DFT results

BaNiS2 (P4/nmm, No. 129)
functional: DFT-r2SCAN
average nickel spin moment with its induced spin polarisation included: 1.37 μ_B

MFM-300(V) (C16H8O10V2)
functional: r2SCAN+rVV10
average vanadium spin moment with its induced spin polarisation included: 2 μ_B

CuZnRuO4 (Imma, No. 74)
functional: DFT-r2SCAN
average copper spin moment with its induced spin polarisation included: 0.85 μ_B
average ruthenium spin moment with its induced spin polarisation included: 1.91 μ_B

VPd4Au (Pmmm)
functional: DFT-r2SCAN
average vanadium spin moment with its induced spin polarisation included: 1.54 μ_B

KCaFeCl5 (C2/c, No. 15)
functional: r2SCAN+U+rVV10
average iron spin moment with its induced spin polarisation included: 4 μ_B

BaEuAg2Te2F2 (P4mm, No. 99)
functional: r2SCAN+U
average europium spin moment with its induced spin polarisation included: 6.98 μ_B

La2MgIrO6 (P21/c)
functional: DFT-r2SCAN
average iridium spin moment with its induced spin polarisation included: 1 μ_B

AgPd2F6 (C2/m)
functional: DFT-r2SCAN
average silver spin moment with its induced spin polarisation included: 1 μ_B

ordered Cd0.5Zn0.5NiF4 (Cmmm, No. 65)
functional: r2SCAN+U
average nickel spin moment with its induced spin polarisation included: 2 μ_B

Ba2NiF6 (Cmce, No. 64)
functional: r2SCAN+U
average nickel spin moment with its induced spin polarisation included: 2 μ_B